First-principles data

LaAgGa (P-6m2) was studied in r2SCAN, where its maximum ρλ over the transport axes equals 29.3 ×10⁻¹⁶ Ω m².
Sc4Rh3Pd (R-3m, rhombohedral) was studied in r2SCAN, where its maximum ρλ over the transport axes equals 11.4 ×10⁻¹⁶ Ω m².
Within r2SCAN, Nb5W4Mn (P4/mmm, tetragonal) is found to have a maximum ρλ over the transport axes of 13.6 ×10⁻¹⁶ Ω m² and a spin polarization of the current of -16 %.
LuMn2Si2 (I4/mmm) was studied in r2SCAN, where its maximum ρλ over the transport axes equals 19.1 ×10⁻¹⁶ Ω m².
Within r2SCAN, La3Ni2Si2N3 (I4/mmm, tetragonal) is found to have a maximum ρλ over the transport axes of 78.8 ×10⁻¹⁶ Ω m².
Within r2SCAN, ZrPd2 (I4/mmm, tetragonal) is found to have a maximum ρλ over the transport axes of 21.8 ×10⁻¹⁶ Ω m².
K5BaI6 (C2/m, monoclinic) was studied in r2SCAN+rVV10, where its maximum ρλ over the transport axes equals 59.3 ×10⁻¹⁶ Ω m².
Ti4CuC2 (Cmcm, orthorhombic) was studied in r2SCAN, where its maximum ρλ over the transport axes equals 34.2 ×10⁻¹⁶ Ω m².
La2Pd3 (Cmce, orthorhombic) was studied in r2SCAN, where its maximum ρλ over the transport axes equals 31.6 ×10⁻¹⁶ Ω m².
Ca2Rh3IrAs4 (P-4m2, tetragonal) was studied in r2SCAN, where its maximum ρλ over the transport axes equals 120 ×10⁻¹⁶ Ω m².
Within r2SCAN, HfCo2Ga5 (I4/mmm, tetragonal) is found to have a maximum ρλ over the transport axes of 29.3 ×10⁻¹⁶ Ω m² and a spin polarization of the current of 18 %.
Within r2SCAN+rVV10, IrOF2 (Pca21, orthorhombic) is found to have a maximum ρλ over the transport axes of 730 ×10⁻¹⁶ Ω m² and a spin polarization of the current of -47 %.
Ti4Ag3 (I4/mmm, tetragonal) was studied in r2SCAN, where its maximum ρλ over the transport axes equals 17.5 ×10⁻¹⁶ Ω m².
Ta14WSn (Cmmm, orthorhombic) was studied in r2SCAN, where its maximum ρλ over the transport axes equals 13.9 ×10⁻¹⁶ Ω m².
BaSrPdAu (Amm2) was studied in r2SCAN, where its maximum ρλ over the transport axes equals 27.5 ×10⁻¹⁶ Ω m².
Within r2SCAN, Ca2AgAl6 (C2/m, monoclinic) is found to have a maximum ρλ over the transport axes of 19.5 ×10⁻¹⁶ Ω m².